Calculated properties

crystal  symmetry  theory  G_VRH [GPa]  VRH Young's modulus [GPa]  elastic tensor component C11 [GPa]  elastic tensor component C12 [GPa]  elastic tensor component C13 [GPa]  elastic tensor component C33 [GPa]
MgGa2Te4  I-4  PET-OMat-S (machine-learned potential)  15.34  38.31  37.71  15.68  20.73  40.01